Computed values

* hexagonal Mg$_{5}$Zn$_{2}$Al (space group No. 194): r2SCAN ε$_{2}$ at 3 eV excluding the intraband (Drude) term 7.5, ε$_{2}$ at 5 eV excluding the intraband (Drude) term 1.4